compound  symmetry  theory  result
cubic SnFr2Cl6  Fm-3m, No. 225  r2SCAN + SOC  valence spin splitting 0.00 meV; valence spin splitting coefficient α 0.00 eV Å; conduction spin splitting 0.00 meV; conduction spin splitting coefficient α 0.00 eV Å
CsAlH4  Pnma  r2SCAN + SOC  valence spin splitting 0.00 meV; valence spin splitting coefficient α 0.00 eV Å; conduction spin splitting 0.00 meV; conduction spin splitting coefficient α 0.00 eV Å
PtC4N2H16Cl6  Immm  r2SCAN + SOC  valence spin splitting 0.00 meV; valence spin splitting coefficient α 0.00 eV Å; conduction spin splitting 0.00 meV; conduction spin splitting coefficient α 0.00 eV Å
orthorhombic Ti2Y2O7  Cmc2_1, No. 36  r2SCAN + SOC  valence spin splitting 1 meV; conduction spin splitting 0.00 meV
tetragonal AgNa2AsS4  I-4, No. 82  r2SCAN + SOC  valence spin splitting 0.00 meV; conduction spin splitting 0.00 meV
hexagonal Zr2Cs3I9  P6_3/mmc, No. 194  r2SCAN + SOC  valence spin splitting 0.00 meV; valence spin splitting coefficient α 0.00 eV Å; conduction spin splitting 0.00 meV; conduction spin splitting coefficient α 0.00 eV Å
orthorhombic RhLaH4  Immm, No. 71  r2SCAN + SOC  valence spin splitting 0.00 meV; valence spin splitting coefficient α 0.00 eV Å; conduction spin splitting 0.00 meV; conduction spin splitting coefficient α 0.00 eV Å
monoclinic BiTl3F6  C2/m, No. 12  r2SCAN + SOC  valence spin splitting 0.00 meV; valence spin splitting coefficient α 0.00 eV Å; conduction spin splitting 0.00 meV; conduction spin splitting coefficient α 0.00 eV Å
RbBiCu2Cl6  R-3  r2SCAN + SOC  valence spin splitting 0.00 meV; valence spin splitting coefficient α 0.00 eV Å; conduction spin splitting 0.00 meV; conduction spin splitting coefficient α 0.00 eV Å
monoclinic CsBSe3  Cc, No. 9  r2SCAN + SOC  valence spin splitting 9 meV; conduction spin splitting 44 meV
monoclinic AlAgTeSe  Cc, No. 9  r2SCAN + SOC  valence spin splitting 21 meV; valence spin splitting coefficient α 0.39 eV Å; conduction spin splitting 0.00 meV; conduction spin splitting coefficient α 0.14 eV Å
monoclinic In2ZnF4  P2_1/m, No. 11  r2SCAN + SOC  valence spin splitting 0.00 meV; valence spin splitting coefficient α 0.00 eV Å; conduction spin splitting 0.00 meV; conduction spin splitting coefficient α 0.00 eV Å
rhombohedral InLiCs2Br6  R-3m, No. 166  r2SCAN + SOC  valence spin splitting 0.00 meV; valence spin splitting coefficient α 0.00 eV Å; conduction spin splitting 0.00 meV; conduction spin splitting coefficient α 0.00 eV Å
orthorhombic ZnNa2KF5  Immm, No. 71  r2SCAN + SOC  valence spin splitting 0.00 meV; valence spin splitting coefficient α 0.00 eV Å; conduction spin splitting 0.00 meV; conduction spin splitting coefficient α 0.00 eV Å
CsScGeCl6  P312  r2SCAN + SOC  valence spin splitting 19 meV; conduction spin splitting 8 meV
CaInGaF6  P312  r2SCAN + SOC  valence spin splitting 1 meV; conduction spin splitting 0.00 meV